Calculated properties

Q: What does DFT (PBEsol) give for triclinic SiGeO4 (space group #1) ((100) in-plane biaxial strain of +1%)?
A: The atomic volume is 13.4 Å³/atom.

Task: estimate the PET-OMAD-S (machine-learned potential) result for cubic NbRuAs (space group #216).
Answer: v_L (polycrystal) 5.532 km/s, polycrystalline shear wave velocity 2.789 km/s and Debye characteristic temperature from elastic data 361.0 K

Q: What does DFT (r2SCAN) give for Rh2ZnIn2 (space group Immm)?
A: The maximum ρλ over the transport axes is 22.2 ×10⁻¹⁶ Ω m².

Q: What does hybrid DFT (HSE06) give for orthorhombic CsTlBr4 (space group #19)?
A: The theoretical bandgap is 2.87 eV.